DFT results

We ran DFT-r2SCAN on LuB12 [Fm-3m] and found that its ratio of absorption cross-section to particle volume for a small sphere suspended in water at wavelengths of 400 to 700 nm is 10 μm²/μm³ and its ratio of absorption cross-section to particle volume for a small sphere suspended in water at wavelengths of 700 to 1350 nm is 18 μm²/μm³.

We ran DFT-r2SCAN on TaW2Mo [Immm] and found that its ratio of absorption cross-section to particle volume for a small sphere suspended in water at wavelengths of 400 to 700 nm is 11 μm²/μm³ and its ratio of absorption cross-section to particle volume for a small sphere suspended in water at wavelengths of 700 to 1350 nm is 4.3 μm²/μm³.